Calculated properties

Task: estimate the DFT-r2SCAN result for the vanadium iron silicide VFe₃Si₂ (No. 164).
Answer: 11 component of the elastic stiffness tensor in Voigt notation 430 GPa, 12 component of the elastic stiffness tensor in Voigt notation 142 GPa, 13 component of the elastic stiffness tensor in Voigt notation 138 GPa, 33 component of the elastic stiffness tensor in Voigt notation 450 GPa, 44 component of the elastic stiffness tensor in Voigt notation 137 GPa and 14 component of the elastic stiffness tensor in Voigt notation 9.2 GPa

Q: What does DFT-r2SCAN give for the titanium chromium antimonide Ti₅CrSb₂ (No. 140)?
A: The Cr–Cr nearest-neighbor distance is 2.58 angstrom, the Ti–Ti nearest-neighbor distance is 2.58 angstrom, the Ti–Cr nearest-neighbor distance is 2.65 angstrom and the Ti–Sb nearest-neighbor distance is 2.74 angstrom.

Task: estimate the DFT-r2SCAN result for V6SnSi (Pm-3).
Answer: Si 3p orbital occupancy per atom 3.2 and Si 3p-band center vs. EF (occupied states) -3.45 eV

Q: What does Boltzmann equation in r²SCAN give for ordered Cd₀.₈Zn₀.₂Se (No. 82) (temperature: 300)?
A: The avg. lattice thermal conductivity (LTC) at 300 K with the r2SCAN meta-GGA is 5.33 W/m·K, the smallest principal value of the lattice thermal conductivity tensor at 300 K from the Boltzmann transport equation with r²SCAN is 4.82 W/m·K, the lattice thermal conductivity anisotropy ratio κ_max/κ_min at 300 K (BTE, r2SCAN) is 1.16, the r2SCAN BTE mode-averaged phonon linewidth normalized by frequency at 300 K is 2.41 % and the fraction of the phonon thermal conductivity carried by interband tunneling at 300 K (r2SCAN BTE) is 2.42 %.

Task: estimate the r²SCAN with HSE06 band edges result for the MgEr/AlGaN₂(0001) metal-semiconductor junction (remark: this method failed its lab check; 4f levels left out).
Answer: electron Schottky barrier 0.42 eV and hole Schottky barrier 3.77 eV

Q: What does r²SCAN+rVV10 give for amorphous As45Ge25Se30 (remark: a learned potential made the glass; its conductivities tend to be high)?
A: The Cahill-Pohl lower limit to the thermal conductivity at 300 K is 0.36 W/m·K, the Cahill-Pohl minimum thermal conductivity at high temperature is 0.37 W/m·K, the longitudinal speed of sound is 2.83 km/s and the vT is 1.56 km/s.

Q: What does DFT-HSE06 give for the calcium gallium nitride Ca₃GaN₃ (No. 160)?
A: The computed energy band gap is 2.39 eV.

Task: estimate the DFT-r2SCAN result for the barium zinc germanide Ba₃Zn₂Ge₃ (No. 63).
Answer: Im ε_inter at ħω = 0.5 eV 4.9, Im ε_inter at ħω = 0.75 eV 6.9, Im ε_inter at ħω = 1 eV 14, Im ε_inter at ħω = 1.25 eV 21, Im ε_inter at ħω = 1.5 eV 20 and Im ε_inter at ħω = 2 eV 25